Simulation summary

Calculations on Mg1 Ta8 (No. 139) with GGA-PBEsol yield a cell volume of 322.2 Å³, a number of formula units Z of 2 and a volume per atom of 17.90 Å³.
With MACE-MPA-0 (machine-learned potential), we obtain for Ba1 P2 Ti1 (No. 129) a unit cell volume (8 atoms) of 203.9 Å³.
With r²SCAN, we obtain for As1 Cu2 La1 P1 (No. 65) a volume of the conventional unit cell of 357.6 Å³ and a number of atoms in the cell of 20.
With HSE, we obtain for O3 Pb1 Zr1 (No. 148) (remark: doubtful: it relaxed to a cell whose proportions differ from the given one's by over 8%) a volume of the unit cell (hexagonal axes) of 570.9 Å³, a number of formula units Z of 6 and a volume per atom of 19.03 Å³.